First-principles data

## GaZn4Ca5 (No. 123)
r²SCAN results
plasma energy: 5.66 eV
root-mean-square Fermi velocity: 7.16 ×10⁵ m/s
interconnect figure of merit ρλ: 11.7 ×10⁻¹⁶ Ω m²
lowest plasma frequency ω_p: 5.27 eV
max. plasma freq.: 5.84 eV
resistivity × MFP along the best axis: 11.0 ×10⁻¹⁶ Ω m²

## Magnéli phase V5O9 (P-1)
LAK results
local spin moment on V: 1.42 μ_B

## Ga2ZnSe3S (No. 1), 300 K
r²SCAN results
a-axis κ_ph within one 100 nm crystallite: 3.9 W m-1 K-1
lattice thermal conductivity κ_L of an individual 100 nm crystallite along the b axis: 4.0 W m-1 K-1
lattice thermal conductivity along the c axis within a single 100 nm grain: 5.0 W m-1 K-1

## ScSbS3 (P21/m)
r2SCAN+rVV10 results
C44: 9.1 GPa
C55: 12.4 GPa
C66: 35.8 GPa
C15: 1.1 GPa
C25: -0.5 GPa
C35: -0.5 GPa

## AuCaSb (No. 186), holes
r2SCAN + spin-orbit coupling results
remark: The undoped crystal's own electrons and holes change the coefficient by 10 μV/K or more up to 10²⁰ per cm³ at 300 K, up to 10²⁰ at 600 K and up to 10²⁰ at 900 K, and the second set's often at heavier doping and lower temperature too. Those values, of which some even have their sign reversed, hang on the overlap, and on giving electrons and holes the same relaxation time. r2SCAN can close a real gap
(PF/τ)_max (300 K): 2.4 ×10¹⁰ W/(m K² s)
(PF/τ)_max (600 K): 5.9 ×10¹⁰ W/(m K² s)
(PF/τ)_max (900 K): 11 ×10¹⁰ W/(m K² s)

## Ba2Zn3In2 (C2/m)
r²SCAN results
Ba 5p orbital occupancy per atom: 6.0
occupied Ba 5p band center relative to the Fermi level: -14.04 eV
Zn 3d orbital occupancy per atom: 10
occupied Zn 3d band center relative to the Fermi level: -7.46 eV
In 5s orbital occupancy per atom: 1.6
occupied In 5s band center relative to the Fermi level: -5.23 eV

## Ba4InNbO8 (Cmmm), electrons
r2SCAN + spin-orbit coupling results
(PF/τ)_max (300 K): 6.7 ×10¹⁰ W/(m K² s)
(PF/τ)_max (600 K): 17 ×10¹⁰ W/(m K² s)
(PF/τ)_max (900 K): 23 ×10¹⁰ W/(m K² s)

## Au5Pd4Ti (No. 2)
r²SCAN results
average Bader charge of Ti: 1.63 e
average Bader charge of Pd: -0.11 e
average Bader charge of Au: -0.24 e

## K2MnPo2 (Ibam)
r2SCAN+rVV10 shifted to the HSE06 gap results
refractive index n_a at 589 nm: 2.52
refractive index n_b at 589 nm: 2.54
index of refraction for c-polarized light (589 nm): 2.68

## iridium monosilicide (No. 129)
MS1 results
calculated E_g: 0.00 eV

## CdErCsTe3 (No. 63)
r2SCAN+rVV10 results
Cd–Te nearest-neighbor distance: 2.78 Å
Er–Te nearest-neighbor distance: 3.09 Å
Cs–Te nearest-neighbor distance: 3.82 Å

## PdRh4Nb3 (No. 51)
r²SCAN results
small-sphere absorption in water over the 400–700 nm range: 9.0 μm²/μm³
small-sphere absorption in water over the 700–1350 nm range: 3.1 μm²/μm³

## HfZr2C2 (C2/m)
HSE12s results
DOS near E_F (about ±0.4 eV): 0.358 states/eV per atom

## MgMnO2H2Cl2 (No. 156)
r2SCAN+U+rVV10 results
electron density-of-states effective mass: 0.41 m_e
300 K effective density of conduction-band states N_C: 6.6e+18 cm^-3
energy of the next same-spin conduction band above the lowest conduction band: 0.75 eV
m_h: 9.4 m_e
DOS effective mass m*_DOS (holes): 8.7 m_e
effective density of states in the valence band at 300 K: 6.4e+20 cm^-3

## Ca2CoRu3Ge4 (P-4m2)
r²SCAN results
net magnetization: 0.00 Bohr magnetons per atom

## BeNa4H6 (No. 9)
r²SCAN results
calculated minimum direct energy gap: 4.77 eV